First-principles data

Hf4SnTe5 (space group C2/m) was studied in r2SCAN+rVV10, where its conventional cell volume (20 atoms) equals 561.2 Å³.
Within r2SCAN+rVV10, Cl₆KLiNp (space group P3̄1c) is found to have a conventional cell volume (Z = 2) of 517.3 Å³ and a volume per atom of 28.74 Å³.
Within PET-OMAD-S (machine-learned potential), C₃Ti₄ (space group R3̄m) is found to have a conventional cell volume (hexagonal axes) of 262.3 Å³ and a number of formula units Z of 3.
Within revPBE, HfMoO5 (space group I4mm) is found to have a conventional cell volume of 276.7 Å³ and a number of atoms in the cell of 14.
Within DFT-r2SCAN, AlFeRh₂ (space group P4/mmm) is found to have a conventional cell volume (4 atoms) of 53.24 Å³.
Within r2SCAN+rVV10, magnesite (CMgO₃) (space group R3̄c) is found to have a conventional cell volume (hexagonal axes) of 275.4 Å³ and a number of atoms in the cell of 30.
LiNa₂O₆Rh₃ (space group C2/m) was studied in DFT-PBE, where its conventional cell volume equals 257.5 Å³, its number of formula units Z equals 2 and its volume per atom equals 10.73 Å³.
Al₂GaHf₈InN₄ (space group Imm2) was studied in DFT-r2SCAN, where its conventional cell volume (32 atoms) equals 504.3 Å³.
Rh2Sn (space group Pnma) was studied in DFT-HSE06, where its conventional cell volume (12 atoms) equals 186.1 Å³.
Within r2SCAN+U, Ag₃F₆V (space group C2/m) is found to have a conventional cell volume (20 atoms) of 296.8 Å³.
Within DFT-r2SCAN, Cd₃S₃TeZn (space group P3m1) is found to have a conventional cell volume of 209.2 Å³ and a number of formula units Z of 1.
Within DFT-r2SCAN, AlRh₃Zn₂ (space group Cmmm) is found to have a conventional cell volume of 317.5 Å³, a number of formula units Z of 4 and a volume per atom of 13.23 Å³.
Within PET-OMat-S+D3(BJ) (machine-learned potential), F₆Li₂Sn (space group P4₂/mnm) is found to have a conventional cell volume of 206.7 Å³ and a number of atoms in the cell of 18.
GaIn₃S₄ (space group Cm) was studied in DFT-r2SCAN, where its conventional cell volume equals 838.4 Å³ and its number of formula units Z equals 4.
Within rev-vdW-DF2, GeSnTe₂ (space group R3m) is found to have a conventional cell volume (hexagonal axes) of 360.1 Å³, a number of formula units Z of 3 and a volume per atom of 30.01 Å³.
Within r2SCAN+D3(BJ), Ga2Al2TeSeS2 (space group Pm) is found to have a conventional cell volume (8 atoms) of 197.0 Å³ and a volume per atom of 24.62 Å³.